DFT results

| Formula | Space group | System | Functional | Result |
|---|---|---|---|---|
| K2Ca(SO4)2·H2O | P21/m | (011) surface, ending in H (out of H2O) over O, OH (out of H2O) and O | r2SCAN meta-GGA | change in distance of the outermost H atoms from the slab midplane on relaxation -0.30 Å |
| tetragonal In5RhLa | P4/mmm | (100) face, a half-occupied layer of In termination above LaRhIn2 | r2SCAN meta-GGA | change in distance of the outermost In atoms from the slab midplane on relaxation -0.08 Å |